Task: estimate the r²SCAN+rVV10 result for the rutile-type zinc fluoride (110)–antimony(0001) interface.
Answer: equilibrium interfacial distance d0 2.26 Å